We ran GGA-PBEsol on KPdO$_6$Br (space group P312) and found that its lattice constant a is 4.999 Å, its lattice constant c is 6.012 Å, its density is 4.102 g/cm³ and its mean distance to the nearest neighbour is 1.933 Å.
We ran r²SCAN on EuClF (space group P4/nmm) and found that its distance to the next valence band of its spin is 0.00 eV.
When a vacant Y site in M-yttrium tantalate (space group C2/c) is calculated with r²SCAN with HSE06 band edges, the zero phonon line (electron capture at charge -2) is 4.33 eV, the relaxation energy (electron capture at charge -2) is 1.32 eV, the mean phonon energy (electron capture at charge -2) is 46 meV, the lower bound on the Huang Rhys factor (electron capture at charge -2) is 28.5, the classical barrier to nonradiative capture (electron capture at charge -2) is 1.72 eV and the emission peak if radiative (electron capture at charge -2) is 3.01 eV.
When Nb$_5$MoSn$_2$ (space group P-4m2) is calculated with r²SCAN (remark: metallic, and in good metals electrons carry most of the heat), the bulk over shear modulus is 3.12, the longitudinal sound speed is 5.33 km/s, the transverse sound speed is 2.52 km/s, the mean sound speed is 2.84 km/s, the Debye temperature is 321 K and the minimum lattice thermal conductivity is 0.83 W/(m K).
We ran GGA-PBEsol on Cd$_6$S$_4$TeSe (space group Cm) (remark: doubtful) and found that its static permittivity is 10.4.
When CuNi3Se4 (space group P-4m2) is calculated with r²SCAN, the plasma frequency is 3.22 eV, the rms Fermi velocity is 2.99 ×10⁵ m/s, the resistivity times mean free path is 15.2 ×10⁻¹⁶ Ω m², the lowest plasma frequency is 2.22 eV, the highest plasma frequency is 3.61 eV and the resistivity times mean free path along best axis is 12.3 ×10⁻¹⁶ Ω m².
We ran HSE on C10H10AuClN2S2 (space group C2/c) and found that its calculated least direct gap is 3.21 eV, its calculated band gap with spin-orbit coupling is 3.06 eV and its calculated least direct gap with spin-orbit coupling is 3.18 eV.
When InUCl$_5$ (space group C2/c) is calculated with r²SCAN+U, the electron density of states mass is 21 m_e, the effective density of conduction states at 300 K is 2.4e+21 per cm³, the distance to the next conduction band of its spin is 0.30 eV, the hole mass is 5.4 m_e, the hole density of states mass is 5.3 m_e and the effective density of valence states at 300 K is 3.1e+20 per cm³.
We ran r²SCAN on Nb$_5$O$_9$ (space group P-1) and found that its states at the Fermi level per eV per atom of its element (Nb 4d) is 0.42 and its states at the Fermi level per eV per atom of its element (O 2p) is 0.038.
We ran r²SCAN on In3Al2P5 (space group I-4m2) (-2% biaxial strain in the (001) plane) and found that its lowest optical phonon at the zone centre (negative if imaginary) is 56.97 cm⁻¹, its mean electronic relative permittivity is 8.543 and its long-wavelength refractive index (mean over directions) is 2.923.
When a complex of Si substituting for Y and Ge substituting for Y in cubic yttrium(III) oxide is calculated with HSE, the transition level above valence band (+3/+2) is 0.56 eV, the transition level below conduction band (+3/+2) is 5.10 eV, the transition level above valence band (+2/0) is 3.30 eV, the transition level below conduction band (+2/0) is 2.36 eV, the transition level above valence band (0/-2) is 4.92 eV and the transition level below conduction band (0/-2) is 0.73 eV.
When CaMnF6 (space group R-3) (-3% uniaxial strain along [0001]) is calculated with r²SCAN, the largest spin moment on one atom is 2.567 μB, the energy relative to the unstrained cell is 1.310 meV/atom and the uniaxial stress, positive in tension is -0.921 GPa.
We ran HSE on LaAuZnGa$_2$ (space group I-4m2) and found that its lowest optical phonon at the zone centre (negative if imaginary) is 44.65 cm⁻¹.
We ran r²SCAN on ScMgRhIn$_3$ (space group Pmma) and found that its electrons per atom (filled shells, Sc 3d) is 1.8, its band centre from the Fermi level (filled shells, Sc 3d) is -1.82 eV, its electrons per atom (filled shells, Rh 4d) is 8.6, its band centre from the Fermi level (filled shells, Rh 4d) is -2.52 eV, its electrons per atom (filled shells, In 5s) is 1.2 and its band centre from the Fermi level (filled shells, In 5s) is -6.09 eV.
When SrCuSn4 (space group P21/m) is calculated with r²SCAN, the field gradient Vzz (Sr) is 2.43 ×10²¹ V/m², the field gradient's asymmetry (Sr) is 0.16, the quadrupole coupling size (Sr) is 17.9 MHz, the highest NQR line (Sr) is 2.98 MHz, the field gradient Vzz (Cu) is 0.47 ×10²¹ V/m² and the field gradient's asymmetry (Cu) is 0.87.
When neodymium oxyfluoride (NdOF) (space group Pnma) is calculated with r²SCAN, the electron Frohlich coupling is 3.92, the electron polaron binding is 228 meV, the electron polaron mass is 3.3 m_e, the hole Frohlich coupling is 4.39, the hole polaron binding is 258 meV and the hole polaron mass is 5.3 m_e.
When MgSc$_3$Ir$_2$ (space group P4/mmm) is calculated with PET-MAD-S 1.6 (machine-learned potential) (remark: without LO-TO splitting), the top optical phonon is 313 cm-1.
We ran r²SCAN+U and HSE06 on MgMo$_2$O$_2$(PO$_4$)$_2$ (space group P1) and found that its static permittivity is 10.7.
We ran HSE on a Ba-on-Ag antisite in BaAg$_2$MgV$_2$O$_8$ (space group P-3) and found that its transition level above valence band (+1/0) is 3.21 eV and its transition level below conduction band (+1/0) is 1.22 eV.
We ran r²SCAN on GeSi$_3$C$_4$ (space group P-4m2) and found that its density is 3.97 g/cm³, its energy above competing phases is 105 meV/atom and its cohesive energy is 6.16 eV/atom.
When P63/mmc V2GaC(0001) on I4/mmm Ba2ZrO4(001) is calculated with r²SCAN+rVV10 with HSE06 band edges (remark: this method failed a lab check: a barrier's change between two metals on one substrate), the electron barrier is 0.16 eV and the hole barrier is 4.45 eV.
When Pd$_3$Pt$_4$Zn (space group C2/m) is calculated with r²SCAN, the field gradient Vzz (Zn) is -3.32 ×10²¹ V/m², the field gradient's asymmetry (Zn) is 0.40, the quadrupole coupling size (Zn) is 9.78 MHz and the highest NQR line (Zn) is 2.85 MHz.
When LaNiPtSb2 (space group P4/nmm) is calculated with r²SCAN, the electrons per atom (filled shells, La 5d) is 2.2, the band centre from the Fermi level (filled shells, La 5d) is -2.88 eV, the electrons per atom (filled shells, La 4f) is 0.2, the band centre from the Fermi level (filled shells, La 4f) is -1.91 eV, the electrons per atom (filled shells, Ni 3d) is 8.9 and the band centre from the Fermi level (filled shells, Ni 3d) is -2.19 eV.
When Ti$_4$Nb$_3$Mo$_4$ (space group C2/m) is calculated with r²SCAN, the plasma frequency is 3.91 eV, the rms Fermi velocity is 3.02 ×10⁵ m/s, the resistivity times mean free path is 10.6 ×10⁻¹⁶ Ω m², the lowest plasma frequency is 3.17 eV, the highest plasma frequency is 4.95 eV and the resistivity times mean free path along best axis is 6.80 ×10⁻¹⁶ Ω m².